DFT results

[revPBE] monoclinic CuO in C2/c: cell volume V = 91.92 Å³, number of formula units Z = 4
[HSE06 hybrid DFT] MgBi4O8 in P-1: cell volume V = 198.4 Å³, number of formula units Z = 1
[PET-MAD-S 1.6 (machine-learned potential)] monoclinic Ga2Al3Sb5 in C2, no. 5: cell volume V = 586.1 Å³, number of formula units Z = 2, volume per atom = 29.31 Å³
[HSEsol] triclinic Cu16OsMo7O32 in P1, no. 1: cell volume V (Z = 1) = 734.2 Å³
[r2SCAN meta-GGA] cubic LiRh2As in Fm-3m, no. 225: cell volume V (16 atoms) = 203.0 Å³
[r²SCAN+rVV10] cubic Sb2Te3 in I-43d, no. 220: cell volume V (Z = 8) = 1627 Å³
[MACE-MPA-0+D3(BJ) (machine-learned potential)] orthorhombic W2MoSi6 in C222, no. 21: cell volume V (18 atoms) = 235.9 Å³
[r2SCAN meta-GGA] aragonite CaCO3: cell volume V (20 atoms) = 224.2 Å³, volume per atom = 11.21 Å³
[HSE06+D3] MgIn4Se6 in P-3m1: cell volume V = 294.5 Å³, number of atoms in the cell = 11, volume per atom = 26.77 Å³
[B3LYP] tetragonal YNi2B2C in I4/mmm, no. 139: cell volume V = 131.8 Å³, number of atoms in the cell = 12
[r²SCAN+rVV10] orthorhombic Ba3BiO3Cl3 in Pnma, no. 62: cell volume V = 1007 Å³, number of formula units Z = 4
[vdW-DF-cx] KBH4 in P42/nmc: cell volume V (Z = 2) = 144.7 Å³
[DFT-LDA] tetragonal PbSnTe2 in P4/mmm, no. 123: cell volume V = 128.1 Å³, number of formula units Z = 1
[r2SCAN meta-GGA] CoMn in P4/mmm: cell volume V (2 atoms) = 24.15 Å³
[DFT (PBEsol)] B1 PbTe: cell volume V (8 atoms) = 266.4 Å³
[HSE06 hybrid DFT] tetragonal BaPbO2 in P4/mmm, no. 123: cell volume V (4 atoms) = 77.45 Å³